DFT results

Within vdW-DF3-opt2, β-RuP<sub>4</sub> is found to have a volume of the unit cell of 234.6 Å³, a number of atoms in the cell of 15 and a volume per atom of 15.64 Å³.

trigonal ZrS<sub>2</sub>O<sub>6</sub> [#164] was studied in optB88-vdW, where its cell volume V equals 132.1 Å³, its number of atoms in the cell equals 9 and its volume per atom equals 14.68 Å³.

monoclinic Hg<sub>4</sub>S<sub>3</sub>Se [#12] was studied in SevenNet-l3i5 (machine-learned potential), where its unit-cell volume equals 359.3 Å³, its number of formula units Z equals 2 and its volume per atom equals 22.45 Å³.

Within r2SCAN, orthorhombic Zr<sub>5</sub>AgIn<sub>2</sub> [#65] is found to have a unit cell volume (16 atoms) of 348.6 Å³.

monoclinic Na<sub>4</sub>Co<sub>7</sub>(PO<sub>4</sub>)<sub>6</sub> [#8] was studied in r2SCAN+U, where its volume of the unit cell equals 943.0 Å³ and its number of atoms in the cell equals 82.

trigonal BaHfV<sub>2</sub>O<sub>8</sub> [#164] was studied in HSE06, where its volume of the unit cell (Z = 1) equals 199.6 Å³ and its volume per atom equals 16.64 Å³.

Within PBEsol, cubic NbCd<sub>3</sub> [#221] is found to have a conventional cell volume of 75.23 Å³, a number of formula units Z of 1 and a volume per atom of 18.81 Å³.

Within MACE-MPA-0 (machine-learned potential), BaPtZnIn [R3m] is found to have a volume of the conventional unit cell (hexagonal axes) of 325.6 Å³ and a number of atoms in the cell of 12.

Within r2SCAN, monoclinic Au<sub>2</sub>HgSiSTeSe<sub>2</sub> [#8] (remark: doubtful: it relaxed to a cell whose proportions differ from the given one's by over 8%) is found to have a cell volume V of 423.3 Å³ and a number of formula units Z of 2.

monoclinic Ca<sub>6</sub>Te<sub>2</sub>S<sub>3</sub>Se [#5] was studied in PBEsol, where its volume of the unit cell (24 atoms) equals 617.3 Å³.

LaRhPH [I41md] was studied in r2SCAN, where its conventional cell volume equals 252.5 Å³, its number of formula units Z equals 4 and its volume per atom equals 15.78 Å³.

rhombohedral V<sub>3</sub>Mo<sub>3</sub>Sb<sub>2</sub> [#155] was studied in HSE06, where its unit-cell volume (hexagonal axes, 24 atoms) equals 366.8 Å³.